chalcopyrite ZnSnP2 (space group I-42d) | r²SCAN+rVV10 | ¹¹⁹Sn quadrupole splitting 0.02 mm/s